ReO3-type AlF3 by DFT-r2SCAN -> electron Fröhlich coupling constant 3.21, electron polaron stabilization energy 269 meV, polaron effective mass m*p (electron) 1.1 mₑ, valence-band Fröhlich constant 7.89, average longitudinal optical (LO) phonon energy 80 meV
Mg6CrO8 (No. 225) by r²SCAN+U -> magnitude of CQ(Cr) 39.6 MHz, highest NQR transition frequency for Cr 19.8 MHz
CaRhN (No. 123), (1 1 0) surface plane, 10.1 Å thin film by DFT-HSE06 (remark: doubtful: it includes the strain energy of another functional's geometry) -> surface energy 0.76 J m-2
Cu2CdSiSe3S (No. 8) by DFT-r2SCAN (remark: signs depend on the cell's orientation) -> purely electronic Pockels coefficient r42 -2.09 pm/V, purely electronic Pockels coefficient r23 -2.09 pm/V, purely electronic Pockels coefficient r51 0.89 pm/V, purely electronic Pockels coefficient r13 0.92 pm/V, purely electronic Pockels coefficient r33 -0.67 pm/V, purely electronic Pockels coefficient r31 0.11 pm/V